{"formula": "Zn2Ag3Mg", "sg": "P4/mmm", "xc": "r²SCAN", "field gradient Vzz (Mg) [×10²¹ V/m²]": 0.06, "field gradient's asymmetry (Mg)": 0.00, "quadrupole coupling size (Mg) [MHz]": 0.270, "highest NQR line (Mg) [MHz]": 0.081, "field gradient Vzz (Zn) [×10²¹ V/m²]": -0.17, "field gradient's asymmetry (Zn)": 0.00}
{"formula": "Sn2AuRhLa", "sg": "P4/nmm", "xc": "r²SCAN", "field gradient Vzz (La) [×10²¹ V/m²]": 3.94, "field gradient's asymmetry (La)": 0.00, "quadrupole coupling size (La) [MHz]": 19.6, "highest NQR line (La) [MHz]": 4.21, "field gradient Vzz (Rh) [×10²¹ V/m²]": -0.56, "field gradient's asymmetry (Rh)": 0.00}